{"formula": "BaNiO2", "sg": "Cmcm", "case": "interstitial Ba", "xc": "r2SCAN with HSE06 band edges", "remark": "further charges may be stable", "unpaired electrons (charge +2)": 0.00, "unpaired electrons (charge +1)": 1}